Computed values

Cs2Tm2HfTe6 in #12 by r²SCAN+rVV10 shifted to the HSE06 gap (remark: 4f levels left out) => computed onset above band gap 0.69 eV, onset of direct absorption at 10 per μm 2.32 eV, direct absorption at 589 nm 0.92 per μm, efficiency of an ideal solar cell 0.5 μm thick by direct absorption 13.1 %
Na2BiPuO6 in #146 by r²SCAN shifted to the HSE06 gap => computed onset above band gap 0.05 eV, onset of direct absorption at 10 per μm 2.15 eV, direct absorption at 589 nm 7.3 per μm, efficiency of an ideal solar cell 0.5 μm thick by direct absorption 25.4 %
C18H12Br2S4 in #14 by r²SCAN+rVV10 shifted to the HSE06 gap => computed onset above band gap 0.24 eV, onset of direct absorption at 10 per μm 2.50 eV, direct absorption at 589 nm 0.00 per μm
K2TiS3 in #15 by r²SCAN+rVV10 shifted to the HSE06 gap => computed onset above band gap 0.01 eV, onset of direct absorption at 10 per μm 2.24 eV, direct absorption at 589 nm 0.00 per μm, efficiency of an ideal solar cell 0.5 μm thick by direct absorption 19.9 %
Rb2Co3Se4 in #69 by r²SCAN+rVV10 shifted to the HSE06 gap => computed onset above band gap 0.45 eV, onset of direct absorption at 10 per μm 2.78 eV, direct absorption at 589 nm 0.00 per μm, efficiency of an ideal solar cell 0.5 μm thick by direct absorption 10.7 %
Cs2CePuSe4 in #10 by r²SCAN+rVV10 shifted to the HSE06 gap => computed onset above band gap 0.02 eV, onset of direct absorption at 10 per μm 4.23 eV, direct absorption at 589 nm 0.00 per μm, efficiency of an ideal solar cell 0.5 μm thick by direct absorption 6.6 %
AgScSnSe3 in #63 by r²SCAN shifted to the HSE06 gap => computed onset above band gap 0.49 eV, onset of direct absorption at 10 per μm 1.97 eV, direct absorption at 589 nm 25 per μm, efficiency of an ideal solar cell 0.5 μm thick by direct absorption 17.7 %
RbTlCoO3 in #2 by r²SCAN+U shifted to the HSE06 gap => computed onset above band gap 0.29 eV, onset of direct absorption at 10 per μm 3.28 eV, direct absorption at 589 nm 2.2 per μm, efficiency of an ideal solar cell 0.5 μm thick by direct absorption 23.6 %
Fr2CrS2 in #72 by r²SCAN+rVV10 shifted to the HSE06 gap => computed onset above band gap 0.11 eV, onset of direct absorption at 10 per μm 4.17 eV, direct absorption at 589 nm 0.00 per μm, efficiency of an ideal solar cell 0.5 μm thick by direct absorption 13.1 %
GaGeMoO6 in #102 by r²SCAN+U shifted to the HSE06 gap => computed onset above band gap 0.74 eV, onset of direct absorption at 10 per μm 3.36 eV, direct absorption at 589 nm 0.00 per μm, efficiency of an ideal solar cell 0.5 μm thick by direct absorption 5.8 %
LaCuSnS3 in #11 by r²SCAN shifted to the HSE06 gap => computed onset above band gap 0.44 eV, onset of direct absorption at 10 per μm 3.11 eV, direct absorption at 589 nm 0.00 per μm, efficiency of an ideal solar cell 0.5 μm thick by direct absorption 9.8 %
Rb3Sm2HoTe6 in C2/m by r²SCAN+rVV10 shifted to the HSE06 gap (remark: 4f levels left out) => computed onset above band gap 0.87 eV, onset of direct absorption at 10 per μm 2.87 eV, direct absorption at 589 nm 0.00 per μm, efficiency of an ideal solar cell 0.5 μm thick by direct absorption 4.8 %
CsErCdTe3 in #63 by r²SCAN+rVV10 shifted to the HSE06 gap (remark: 4f levels left out) => computed onset above band gap 0.16 eV, onset of direct absorption at 10 per μm 3.00 eV, direct absorption at 589 nm 0.00 per μm, efficiency of an ideal solar cell 0.5 μm thick by direct absorption 13.2 %
Rb2WI2Br4 in #139 by r²SCAN+U+rVV10 shifted to the HSE06 gap => computed onset above band gap 1.01 eV, onset of direct absorption at 10 per μm 2.37 eV, direct absorption at 589 nm 0.59 per μm, efficiency of an ideal solar cell 0.5 μm thick by direct absorption 12.2 %
BaGa2Te4 in #97 by r²SCAN+rVV10 shifted to the HSE06 gap => computed onset above band gap 1.19 eV, onset of direct absorption at 10 per μm 2.55 eV, direct absorption at 589 nm 0.31 per μm, efficiency of an ideal solar cell 0.5 μm thick by direct absorption 8.3 %
wurtzite LaN by r²SCAN shifted to the HSE06 gap => computed onset above band gap 0.49 eV, onset of direct absorption at 10 per μm 3.47 eV, direct absorption at 589 nm 0.00 per μm, efficiency of an ideal solar cell 0.5 μm thick by direct absorption 8.1 %